{"formula": "α-osmium tetraphosphide", "sg": "P21/c", "case": "T = 300 K", "xc": "r2SCAN", "force from third-order IFCs as % of that from second-order IFCs at classical thermal displacements": 11, "four-phonon percentage of the total scattering rate of heat-carrying phonons": 2, "coherence contribution to lattice thermal conductivity in percent": 1}
{"formula": "trigonal ordered Ge0.5Si0.5O2", "sg": "P3121", "case": "(01-11) slab, outermost layer a half layer of GeO2, subsurface GeO2 and Si", "xc": "r2SCAN", "Δz of surface Ge (positive away from the slab center) [Å]": 0.36}
{"formula": "orthorhombic AuSi", "sg": "Immm", "case": "same cell size and shape as CuSi", "xc": "MS-PBEl", "mean density of states in a window of roughly ±0.2 eV centred on E_F [states/eV per atom]": 0.179, "mean carrier speed at the Fermi energy [10⁵ m/s]": 8.902}
{"formula": "orthorhombic Zr5C4O", "sg": "Immm", "xc": "r2SCAN", "cell volume per atom [A^3/atom]": 12.9}
{"formula": "trigonal Mg3Be3Se4Te2", "sg": "P3m1", "case": "same cell size and shape as Cd3Be3Se4Te2", "xc": "PBEsol", "remark": "without LO-TO splitting", "maximum zone-center phonon frequency (no LO-TO splitting) [1/cm]": 524}
{"formula": "orthorhombic palladium phosphide sulfide", "sg": "Pbcn", "xc": "r²SCAN + spin-orbit coupling", "remark": "The undoped crystal's own electrons and holes change the coefficient by 10 μV/K or more up to 10¹⁹ per cm³ at 900 K, and the second set's often at heavier doping and lower temperature too. Those values, of which some even have their sign reversed, hang on the gap, and on giving electrons and holes the same relaxation time. r2SCAN usually makes a gap too narrow. HSE06 gives these bands a gap of 1.80 eV", "intrinsic Seebeck coefficient along the a axis at 600 K [μV K⁻¹]": 794, "intrinsic Seebeck coefficient along the a axis at 900 K [μV K⁻¹]": 578, "thermopower S (undoped, b direction, 600 K) [μV K⁻¹]": -682, "thermopower S (undoped, b direction, 900 K) [μV K⁻¹]": -480, "intrinsic Seebeck coefficient along the c axis at 600 K [μV K⁻¹]": -755, "intrinsic Seebeck coefficient along the c axis at 900 K [μV K⁻¹]": -509}
{"formula": "tetragonal FeIr8", "sg": "I4/mmm", "xc": "PBEsol", "average transport spin polarization P (phonon scattering only) [%]": 7, "maximum current spin polarization in any direction (electron–phonon scattering only) [%]": 9, "abs(mean current spin polarization), e–ph scattering only [%]": 7, "phonon-limited electrical resistivity at 300 K in the lowest-resistivity direction [micro-ohm cm]": 13.07}
{"formula": "tetragonal Pb2SnHg2Se5", "sg": "I4mm", "xc": "HSE06", "mean density of states in a window of roughly ±0.2 eV centred on E_F [states/eV per atom]": 0.177}
{"formula": "rhombohedral Ca2CuZn3", "sg": "R-3m", "xc": "PET-MAD-S 1.6 (machine-learned potential)", "frequency of the lowest Γ-point optical mode (negative values denote imaginary frequencies) [1/cm]": 83.19}
{"formula": "Mo8B3", "sg": "P4", "xc": "r2SCAN", "ΔH_f [eV atom⁻¹]": -0.15}
{"formula": "Sc4Nb2Al3C3", "sg": "C2/c", "xc": "r2SCAN", "Drude plasma energy ħΩ_p [eV]": 2.79, "RMS Fermi velocity [×10⁵ m/s]": 3.11, "ρλ [×10⁻¹⁶ Ω m²]": 20.9, "ħω_p,min [eV]": 1.51, "largest principal plasma frequency [eV]": 3.36, "best-axis ρλ [×10⁻¹⁶ Ω m²]": 14.7}
{"formula": "monoclinic RbCoNpSe3", "sg": "P21/m", "xc": "r²SCAN+rVV10", "shortest Co–Se distance [Å]": 2.46, "shortest Np–Se distance [Å]": 2.84, "shortest Rb–Se distance [Å]": 3.44}